| Formula | Space group | Functional | Result |
|---|---|---|---|
| Sr2Al2Si3 | C2/m | r2SCAN | mean atoms-in-molecules (AIM) basin volume for Sr 20.1 Å3; mean atoms-in-molecules (AIM) basin volume for Al 9.7 Å3; mean atoms-in-molecules (AIM) basin volume for Si 37.3 Å3 |
| Ca2NAt | R-3m | r2SCAN | mean atoms-in-molecules (AIM) basin volume for Ca 14.1 Å3; mean atoms-in-molecules (AIM) basin volume for N 23.8 Å3; mean atoms-in-molecules (AIM) basin volume for At 43.4 Å3 |
| MnTi4S8 | C2/m | r2SCAN | mean atoms-in-molecules (AIM) basin volume for Mn 10.8 Å3; mean atoms-in-molecules (AIM) basin volume for Ti 8.9 Å3; mean atoms-in-molecules (AIM) basin volume for S 24.5 Å3 |
| SrP2O6 | P21 | r2SCAN | mean atoms-in-molecules (AIM) basin volume for Sr 17.4 Å3; mean atoms-in-molecules (AIM) basin volume for P 2.8 Å3; mean atoms-in-molecules (AIM) basin volume for O 17.3 Å3 |
| MnPtS4 | C2/m | r2SCAN+rVV10 | mean atoms-in-molecules (AIM) basin volume for Mn 9.1 Å3; mean atoms-in-molecules (AIM) basin volume for Pt 15.5 Å3; mean atoms-in-molecules (AIM) basin volume for S 22.1 Å3 |
| CaLaGaAl | F-43m | r2SCAN | mean atoms-in-molecules (AIM) basin volume for Ca 14.8 Å3; mean atoms-in-molecules (AIM) basin volume for La 25.6 Å3; mean atoms-in-molecules (AIM) basin volume for Ga 31.6 Å3; mean atoms-in-molecules (AIM) basin volume for Al 32.9 Å3 |
| NiCuSb2 | P-3m1 | r2SCAN | mean atoms-in-molecules (AIM) basin volume for Ni 13.0 Å3; mean atoms-in-molecules (AIM) basin volume for Cu 13.5 Å3; mean atoms-in-molecules (AIM) basin volume for Sb 23.3 Å3 |
| C15H15N5O4 | P-1 | r2SCAN+rVV10 | mean atoms-in-molecules (AIM) basin volume for C 9.6 Å3; mean atoms-in-molecules (AIM) basin volume for H 5.7 Å3; mean atoms-in-molecules (AIM) basin volume for O 15.1 Å3; mean atoms-in-molecules (AIM) basin volume for N 11.6 Å3 |
| BaSrPd2P2 | P-3m1 | r2SCAN | mean atoms-in-molecules (AIM) basin volume for Ba 25.9 Å3; mean atoms-in-molecules (AIM) basin volume for Sr 18.6 Å3; mean atoms-in-molecules (AIM) basin volume for Pd 22.9 Å3; mean atoms-in-molecules (AIM) basin volume for P 24.5 Å3 |
| Sc2TiO5 | Cmcm | r2SCAN | mean atoms-in-molecules (AIM) basin volume for Sc 8.6 Å3; mean atoms-in-molecules (AIM) basin volume for Ti 7.2 Å3; mean atoms-in-molecules (AIM) basin volume for O 15.1 Å3 |
| KOsBr6 | R-3m | r2SCAN+rVV10 | mean atoms-in-molecules (AIM) basin volume for K 22.8 Å3; mean atoms-in-molecules (AIM) basin volume for Os 14.8 Å3; mean atoms-in-molecules (AIM) basin volume for Br 34.7 Å3 |
| Ag4MgMo2Te8O24 | P1 | r2SCAN+U | mean atoms-in-molecules (AIM) basin volume for Ag 18.3 Å3; mean atoms-in-molecules (AIM) basin volume for Mg 5.3 Å3; mean atoms-in-molecules (AIM) basin volume for Mo 9.8 Å3; mean atoms-in-molecules (AIM) basin volume for Te 17.4 Å3; mean atoms-in-molecules (AIM) basin volume for O 13.8 Å3 |
| PrPd2Al | Pnma | r2SCAN | mean atoms-in-molecules (AIM) basin volume for Pr 20.3 Å3; mean atoms-in-molecules (AIM) basin volume for Pd 24.3 Å3; mean atoms-in-molecules (AIM) basin volume for Al 9.6 Å3 |
| K3AgPu2S6 | C2/m | r2SCAN+rVV10 | mean atoms-in-molecules (AIM) basin volume for K 20.6 Å3; mean atoms-in-molecules (AIM) basin volume for Ag 20.5 Å3; mean atoms-in-molecules (AIM) basin volume for Pu 18.8 Å3; mean atoms-in-molecules (AIM) basin volume for S 30.6 Å3 |
| RbAuGeSe3 | C2/m | r2SCAN+rVV10 | mean atoms-in-molecules (AIM) basin volume for Rb 30.8 Å3; mean atoms-in-molecules (AIM) basin volume for Au 30.2 Å3; mean atoms-in-molecules (AIM) basin volume for Ge 15.3 Å3; mean atoms-in-molecules (AIM) basin volume for Se 34.9 Å3 |
| RbTlZn2Br6 | C2/c | r2SCAN+rVV10 | mean atoms-in-molecules (AIM) basin volume for Rb 30.0 Å3; mean atoms-in-molecules (AIM) basin volume for Tl 32.1 Å3; mean atoms-in-molecules (AIM) basin volume for Zn 13.2 Å3; mean atoms-in-molecules (AIM) basin volume for Br 39.4 Å3 |
| TaRh2Pt | P4/mmm | r2SCAN | mean atoms-in-molecules (AIM) basin volume for Ta 12.0 Å3; mean atoms-in-molecules (AIM) basin volume for Rh 14.9 Å3; mean atoms-in-molecules (AIM) basin volume for Pt 17.2 Å3 |
| Mg2Ag2Al | Immm | r2SCAN | mean atoms-in-molecules (AIM) basin volume for Mg 7.1 Å3; mean atoms-in-molecules (AIM) basin volume for Ag 32.0 Å3; mean atoms-in-molecules (AIM) basin volume for Al 17.4 Å3 |
| Hf2MoRu5B2 | P4/mbm | r2SCAN | mean atoms-in-molecules (AIM) basin volume for Hf 12.2 Å3; mean atoms-in-molecules (AIM) basin volume for Mo 13.6 Å3; mean atoms-in-molecules (AIM) basin volume for Ru 16.2 Å3; mean atoms-in-molecules (AIM) basin volume for B 7.8 Å3 |
| Ca2NF | R-3m | r2SCAN | mean atoms-in-molecules (AIM) basin volume for Ca 12.8 Å3; mean atoms-in-molecules (AIM) basin volume for N 19.4 Å3; mean atoms-in-molecules (AIM) basin volume for F 16.2 Å3 |
| U3NpOs2 | Cm | r2SCAN | mean atoms-in-molecules (AIM) basin volume for U 17.7 Å3; mean atoms-in-molecules (AIM) basin volume for Np 17.6 Å3; mean atoms-in-molecules (AIM) basin volume for Os 19.8 Å3 |
| Ta14VW | Cmmm | r2SCAN | mean atoms-in-molecules (AIM) basin volume for Ta 17.8 Å3; mean atoms-in-molecules (AIM) basin volume for V 12.8 Å3; mean atoms-in-molecules (AIM) basin volume for W 20.8 Å3 |
| InAl2B28 | P1 | r2SCAN | mean atoms-in-molecules (AIM) basin volume for In 14.8 Å3; mean atoms-in-molecules (AIM) basin volume for Al 4.3 Å3; mean atoms-in-molecules (AIM) basin volume for B 8.0 Å3 |
| strontium tetrafluoroborate | C2/m | r2SCAN | mean atoms-in-molecules (AIM) basin volume for Sr 16.9 Å3; mean atoms-in-molecules (AIM) basin volume for B 1.0 Å3; mean atoms-in-molecules (AIM) basin volume for F 13.7 Å3 |